Simulation summary

crystal, space group, system, functional, remark, result
As2 Sr3, "Pnma, no. 62", p-type conduction, HSE06+SOC, -, Seebeck coefficient at 300 K and a carrier concentration of 1e+18 cm⁻³ 486 μV/K; Seebeck coefficient at 300 K and a carrier concentration of 1e+19 cm⁻³ 293 μV/K; Seebeck coefficient at 300 K and a carrier concentration of 1e+20 cm⁻³ 136 μV/K; Seebeck coefficient at 300 K and a carrier concentration of 1e+21 cm⁻³ 51 μV/K
C4H12CaO10, "P-1, no. 2", p-type conduction, HSE06+SOC, "The holes are so heavy that they may hop rather than move in bands, which the calculation assumes", Seebeck coefficient at 300 K and a carrier concentration of 1e+18 cm⁻³ 697 μV/K; Seebeck coefficient at 300 K and a carrier concentration of 1e+19 cm⁻³ 498 μV/K; Seebeck coefficient at 300 K and a carrier concentration of 1e+20 cm⁻³ 300 μV/K
Rh9 Si2 Sn3 Y3, "P-62m, no. 189", p-type conduction, r²SCAN+SOC, "The undoped crystal's own electrons and holes change the coefficient by 10 μV/K or more up to 10²¹ per cm³ at 300 K, up to 10²¹ at 600 K and up to 10²¹ at 900 K, and the second set's often at heavier doping and lower temperature too. Those values, of which some even have their sign reversed, hang on the overlap, and on giving electrons and holes the same relaxation time. HSE06 gives these bands no gap", Seebeck coefficient at 300 K and a carrier concentration of 1e+18 cm⁻³ -7 μV/K; Seebeck coefficient at 300 K and a carrier concentration of 1e+19 cm⁻³ -7 μV/K; Seebeck coefficient at 300 K and a carrier concentration of 1e+20 cm⁻³ -5 μV/K; Seebeck coefficient at 300 K and a carrier concentration of 1e+21 cm⁻³ 7 μV/K
As2 K2 Pt1, "Cmcm, no. 63", conduction electrons, r²SCAN+SOC, "The undoped crystal's own electrons and holes change the coefficient by 10 μV/K or more up to 10¹⁸ per cm³ at 300 K, up to 10²⁰ at 600 K and up to 10²⁰ at 900 K, and the second set's often at heavier doping and lower temperature too. Those values, of which some even have their sign reversed, hang on the gap, and on giving electrons and holes the same relaxation time. r2SCAN usually makes a gap too narrow. HSE06 gives these bands a gap of 0.86 eV", Seebeck coefficient at 300 K and a carrier concentration of 1e+18 cm⁻³ -547 μV/K; Seebeck coefficient at 300 K and a carrier concentration of 1e+19 cm⁻³ -458 μV/K; Seebeck coefficient at 300 K and a carrier concentration of 1e+20 cm⁻³ -264 μV/K; Seebeck coefficient at 300 K and a carrier concentration of 1e+21 cm⁻³ -82 μV/K
Bi2 S1 Se2, "R-3m, no. 166", p-type conduction, HSE06+SOC, -, Seebeck coefficient at 300 K and a carrier concentration of 1e+18 cm⁻³ 243 μV/K; Seebeck coefficient at 300 K and a carrier concentration of 1e+19 cm⁻³ 122 μV/K; Seebeck coefficient at 300 K and a carrier concentration of 1e+20 cm⁻³ 87 μV/K; Seebeck coefficient at 300 K and a carrier concentration of 1e+21 cm⁻³ 42 μV/K
half-Heusler ErNiSb, -, p-type conduction, HSE06 hybrid DFT, -, Seebeck coefficient at 300 K and a carrier concentration of 1e+18 cm⁻³ 442 μV/K; Seebeck coefficient at 300 K and a carrier concentration of 1e+19 cm⁻³ 248 μV/K; Seebeck coefficient at 300 K and a carrier concentration of 1e+20 cm⁻³ 89 μV/K; Seebeck coefficient at 300 K and a carrier concentration of 1e+21 cm⁻³ 23 μV/K
NH4Ge3O4(BO4), P-1, electrons, r²SCAN+SOC, -, Seebeck coefficient at 300 K and a carrier concentration of 1e+18 cm⁻³ -403 μV/K; Seebeck coefficient at 300 K and a carrier concentration of 1e+19 cm⁻³ -212 μV/K; Seebeck coefficient at 300 K and a carrier concentration of 1e+20 cm⁻³ -68 μV/K
Sc2SeS2, Immm, holes, r²SCAN+SOC, -, Seebeck coefficient at 300 K and a carrier concentration of 1e+18 cm⁻³ 432 μV/K; Seebeck coefficient at 300 K and a carrier concentration of 1e+19 cm⁻³ 252 μV/K; Seebeck coefficient at 300 K and a carrier concentration of 1e+20 cm⁻³ 141 μV/K; Seebeck coefficient at 300 K and a carrier concentration of 1e+21 cm⁻³ 55 μV/K
Au1 Ge1 Y1, "P6_3mc, no. 186", conduction electrons, r²SCAN+SOC, "The undoped crystal's own electrons and holes change the coefficient by 10 μV/K or more up to 10²¹ per cm³ at 300 K, up to 10²¹ at 600 K and up to 10²¹ at 900 K, and the second set's often at heavier doping and lower temperature too. Those values hang on the overlap, and on giving electrons and holes the same relaxation time. r2SCAN can close a real gap. HSE06 gives these bands no gap", Seebeck coefficient at 300 K and a carrier concentration of 1e+18 cm⁻³ -29 μV/K; Seebeck coefficient at 300 K and a carrier concentration of 1e+19 cm⁻³ -30 μV/K; Seebeck coefficient at 300 K and a carrier concentration of 1e+20 cm⁻³ -41 μV/K; Seebeck coefficient at 300 K and a carrier concentration of 1e+21 cm⁻³ -65 μV/K
aluminate sodalite Sr4Al6O12Se, -, p-type conduction, HSE06+SOC, "The holes are so heavy that they may hop rather than move in bands, which the calculation assumes", Seebeck coefficient at 300 K and a carrier concentration of 1e+18 cm⁻³ 784 μV/K; Seebeck coefficient at 300 K and a carrier concentration of 1e+19 cm⁻³ 585 μV/K; Seebeck coefficient at 300 K and a carrier concentration of 1e+20 cm⁻³ 386 μV/K; Seebeck coefficient at 300 K and a carrier concentration of 1e+21 cm⁻³ 180 μV/K
elpasolite Cs2NaErF6, -, conduction electrons, r²SCAN+SOC, -, Seebeck coefficient at 300 K and a carrier concentration of 1e+18 cm⁻³ -392 μV/K; Seebeck coefficient at 300 K and a carrier concentration of 1e+19 cm⁻³ -202 μV/K; Seebeck coefficient at 300 K and a carrier concentration of 1e+20 cm⁻³ -63 μV/K
Ca3 O8 V2, "C2/m, no. 12", conduction electrons, HSE06+SOC, -, Seebeck coefficient at 300 K and a carrier concentration of 1e+18 cm⁻³ -648 μV/K; Seebeck coefficient at 300 K and a carrier concentration of 1e+19 cm⁻³ -450 μV/K; Seebeck coefficient at 300 K and a carrier concentration of 1e+20 cm⁻³ -258 μV/K; Seebeck coefficient at 300 K and a carrier concentration of 1e+21 cm⁻³ -104 μV/K